Calculated properties

We ran r2SCAN on 2H-AlAuO₂ (300 K) and found that its phonon thermal conductivity is 38 W/m·K, its lattice thermal conductivity κ_pure of isotopically pure material is 38 W/m·K, its lattice contribution to the thermal conductivity with 100 nm grains is 23 W/m·K, its lattice heat diffusivity is 14 mm²/s, its volumetric heat capacity at constant volume is 2.75 MJ/(m³ K) and its heat-capacity-weighted mean anharmonic linewidth relative to frequency (%) is 0.79.